BaHgP2O7 [P-1] | DFT-r2SCAN | unit cell volume: 307.1 Å³ | number of formula units Z: 2
HfZrN2 [R-3m] | DFT (LDA) | volume of the unit cell (hexagonal axes): 136.4 Å³ | number of formula units Z: 3
Li5Ni2H13 [P4/mmm] | DFT-r2SCAN | unit cell volume: 161.8 Å³ | number of formula units Z: 1 | volume per atom: 8.090 Å³
Pd3AuZn [C2/c] | DFT-r2SCAN | unit cell volume (Z = 4): 302.8 Å³
Ga12O17 [C2/m] | DFT-r2SCAN | unit cell volume: 1329 Å³ | number of atoms in the cell: 116 | volume per atom: 11.46 Å³
GaAsO3 [R3m] | DFT-HSE06 | cell volume V (hexagonal axes, Z = 3): 188.3 Å³
Hf4CdGa10Al [P4mm] | r2SCAN+rVV10 | unit cell volume (Z = 1): 270.4 Å³ | volume per atom: 16.90 Å³
Ge3Si5 [R3m] | DFT (LDA) | volume of the conventional unit cell (hexagonal axes): 488.1 Å³ | number of formula units Z: 3
Ac2Mo3S12 [C2/c] | DFT-r2SCAN | unit cell volume (Z = 4): 1861 Å³
V3Mo3Al2C4 [P-3m1] | SOGGA | unit cell volume: 137.1 Å³ | number of formula units Z: 1 | volume per atom: 11.43 Å³
CaCuPH [P-6m2] | DFT-r2SCAN | unit-cell volume: 54.84 Å³ | number of atoms in the cell: 4 | volume per atom: 13.71 Å³
AgHg2BSe4 [I-42m] | r2SCAN+rVV10 | cell volume (Z = 2): 380.0 Å³
TiNbAu8Ag2 [P4/mmm] | PET-OMat-S (machine-learned potential) | unit cell volume: 213.4 Å³ | number of atoms in the cell: 12
V4O5 [I4/m] | DFT-r2SCAN | unit-cell volume: 189.2 Å³ | number of atoms in the cell: 18 | volume per atom: 10.51 Å³
Li2PbHfSe4 [Pmm2] | DFT-PBE | unit cell volume (8 atoms): 195.7 Å³
UPt2In [I4/mmm] | MACE-MPA-0 (machine-learned potential) | unit-cell volume (Z = 2): 160.6 Å³ | volume per atom: 20.07 Å³
MoPt [Pmma] | DFT-PBE | cell volume V (4 atoms): 61.48 Å³
Mn2CoAgSb2 [R3m] | DFT-PBE | volume of the conventional unit cell (hexagonal axes, Z = 3): 343.7 Å³
Sb2Te3 [Fdd2] | DFT-PBEsol | cell volume V: 1281 Å³ | number of atoms in the cell: 40
Cs3SnTe [P63/mmc] | DFT-PBE | unit cell volume: 729.6 Å³ | number of atoms in the cell: 10
Zn2OTe [Cm] | r2SCAN+rVV10 | conventional cell volume (Z = 12): 1007 Å³
In2AlGa2As4Bi [C2221] | DFT-PBEsol | unit cell volume (40 atoms): 1066 Å³
SnO [Pca21] | r2SCAN+rVV10 | cell volume (Z = 4): 151.6 Å³ | volume per atom: 18.95 Å³
cubic Laves phase Au2Pb | SevenNet-0 (machine-learned potential) | unit cell volume (Z = 8): 534.7 Å³
BiGaSb2S6 [R3m] | rVV10 | unit cell volume (hexagonal axes, Z = 3): 723.8 Å³
CuAsTe2 [R-3m] | SevenNet-0 (machine-learned potential) | cell volume (hexagonal axes): 281.3 Å³ | number of atoms in the cell: 12 | volume per atom: 23.44 Å³
Nb4Pd5Pt [Amm2] | SevenNet-0 (machine-learned potential) | cell volume V (Z = 2): 329.5 Å³
Pt3C [P6322] | DFT-r2SCAN | unit cell volume: 108.3 Å³ | number of formula units Z: 2
AgMnTiS4 [Imma] | DFT-r2SCAN | volume of the conventional unit cell: 545.7 Å³ | number of atoms in the cell: 28
C7H12Cl6N6O6 [C2] | rVV10 | volume of the unit cell: 868.5 Å³ | number of formula units Z: 2
ScGeS [P4/nmm] | MACE-MPA-0 (machine-learned potential) | volume of the unit cell: 107.4 Å³ | number of formula units Z: 2 | volume per atom: 17.89 Å³
Lu2BiSbO8 [C2] | DFT-r2SCAN | cell volume V: 296.3 Å³ | number of atoms in the cell: 24 | volume per atom: 12.35 Å³